Simulation summary

Calculations on tetragonal MoFePt$_{2}$ [P4/mmm, #123] with LDA yield a VRH Poisson's ratio of 0.276, a polycrystalline longitudinal sound velocity of 5.400 km s⁻¹, an isotropic aggregate V$_{S}$ of 3.005 km s⁻¹ and a Debye temperature from elastic constants of 415.1 K.
With HSE06, we obtain for O vacancy in amorphous ZrSiO4 (mean over sites) (remark: this method failed its lab check; a learned potential made the glass) a (-/2-) thermodynamic transition level above the valence band edge of 5.19 eV, a (-/2-) thermodynamic transition level below the conduction band edge of 0.38 eV, a (2+/0) thermodynamic transition level above the valence band edge of 4.04 eV and a (2+/0) thermodynamic transition level below the conduction band edge of 1.53 eV.
Calculations on tetragonal HfNi$_{9}$Al$_{2}$ [P4/mmm, #123] with r2SCAN yield an interband ε$_{2}$ at 0.5 eV of 34, an interband ε$_{2}$ at 0.75 eV of 43, an interband ε$_{2}$ at 1 eV of 42, an interband ε$_{2}$ at 1.25 eV of 50, an interband ε$_{2}$ at 1.5 eV of 48 and an interband ε$_{2}$ at 2 eV of 29.
Calculations on monoclinic Rb$_{5}$KBr$_{6}$ [C2/m, #12] with HSE06 yield a computed band-gap energy of 5.54 eV.
With r2SCAN+rVV10, we obtain for Ge$_{16}$Se$_{62}$Te$_{22}$ glass (remark: a learned potential made the glass) a volumetric mass density of 4.62 g/cm^3.
With HSE06, we obtain for the point defect $\mathrm{Co_{Al}}$ in orthorhombic Sr$_{3}$AlSb$_{3}$ [Cmce, #64] a (0/-) thermodynamic transition level above the valence band edge of 0.13 eV and a (0/-) thermodynamic transition level below the conduction band edge of 0.89 eV.
With PBEsol, we obtain for cubic NbCu$_{7}$ [Fm$\bar{3}$m, #225] (-0.8% biaxial strain in the (001) plane) (remark: doubtful: a missing or small moment may come from starting with too little spin, or none) a net magnetic moment μ of 0.00 μ_B/atom.
With r2SCAN, we obtain for rhombohedral ScHf$_{4}$P$_{5}$ [R$\bar{3}$m, #166] a Sc 3d contribution to N(E$_{F}$) in states per eV per Sc atom of 0.40, a Hf 5d contribution to N(E$_{F}$) in states per eV per Hf atom of 0.59 and a P 3p contribution to N(E$_{F}$) in states per eV per P atom of 0.094.